Computed values

ScFe4Zn8 (space group I4/mmm) was studied in r2SCAN, where its real part of the dielectric constant at a wavelength of 633 nm equals 4.6 and its optical dielectric constant (imaginary part, 633 nm) equals 21.
A Si vacancy (VSi) in Ag2HgSiS4 (space group Pmn21) was studied in r²SCAN with HSE06 band edges (remark: further charges may be stable), where its no-phonon line energy for electron trapping by the defect in charge state +2 equals 0.88 eV and its classical activation energy for non-radiative electron capture by a centre of charge +2 equals 0.00 eV.
Within r2SCAN, La2YCu2Ga2 (space group R-3m) is found to have a 5d-projected local density of states at the Fermi level per eV per lanthanum atom of 0.90, a 4f-projected local density of states at the Fermi level per eV per lanthanum atom of 0.13, a 4d-projected local density of states at the Fermi level per eV per yttrium atom of 0.66, a 3d-projected local density of states at the Fermi level per eV per copper atom of 0.090, a 4s-projected local density of states at the Fermi level per eV per gallium atom of 0.023 and a 4p-projected local density of states at the Fermi level per eV per gallium atom of 0.37.
Within r²SCAN+U, TiTa2O6 (space group C2/m) is found to have an elastic stiffness C44 of 69.6 GPa, an elastic stiffness C55 of 129 GPa, an elastic stiffness C66 of 65.7 GPa, an elastic stiffness C15 of -48.2 GPa, an elastic stiffness C25 of 62.7 GPa and an elastic stiffness C35 of -38.9 GPa.
Zn2SiO5 (space group Imm2) was studied in DD-RSH-CAM with spin-orbit coupling, where its theoretical DD-RSH-CAM E_g(min. direct) − E_g(fundamental) equals 0.04 eV.
Na2Cu2S3 (space group C2/m) was studied in r2SCAN, where its unscreened Drude plasma frequency ħω_p equals 1.94 eV, its minimum unscreened plasma energy over polarizations equals 1.12 eV, its energy of the lowest plasmon mode equals 1.76 eV, its photon-energy span of the clear window above the plasmon equals 0.00 eV, its α_s (opaque sample) equals 74 % and its visible transmittance T_vis at a film thickness of 10 nm equals 75 %.
Within r²SCAN+rVV10 with HSE06 band edges, interstitial H in Ga2TeSe4 (space group I4/m) is found to have a (+/0) CTL above the VBM of 1.34 eV, a (+/0) CTL below the CBM of 0.86 eV, a (0/-) CTL above the VBM of 1.40 eV and a (0/-) CTL below the CBM of 0.80 eV.
Within r²SCAN+rVV10, Ca4SiN (space group Cmcm) is found to have an average Bader volume of Ca of 16.9 Å^3, an average Bader volume of Si of 53.4 Å^3 and an average Bader volume of N of 20.0 Å^3.
Within r²SCAN+U, Ba2Mn(AsO4)2 (space group P-1) is found to have a barium electric field gradient (V_zz) of 7.52 ×10²¹ V/m², an EFG asymmetry (Ba) of 0.77, an absolute value of the nuclear quadrupole coupling constant of barium of 42.9 MHz, a highest Ba NQR frequency of 23.5 MHz, a manganese electric field gradient (V_zz) of 12.5 ×10²¹ V/m² and an EFG asymmetry (Mn) of 0.19.
Within r²SCAN+U, CuCd2(AsO4)2 (space group P-1) is found to have a net spin moment of 0.00 Bohr magnetons per atom.
Within r2SCAN, Ru2TaAl (space group P4/mmm) is found to have a density of states at the Fermi level with spin-orbit coupling of 0.09 per eV per atom and a SOC-corrected cohesive energy of 6.59 eV/atom.
Within r²SCAN+U and HSE06, MnSb3(PO4)6 (space group P1) (remark: signs depend on the cell's orientation) is found to have a piezoelectric constant d31 of 0.3 pC/N, a piezoelectric constant d32 of 0.1 pC/N, a piezoelectric constant d33 of -0.5 pC/N, a piezoelectric constant d34 of -1.2 pC/N, a piezoelectric constant d35 of 0.7 pC/N and a piezoelectric constant d36 of 0.4 pC/N.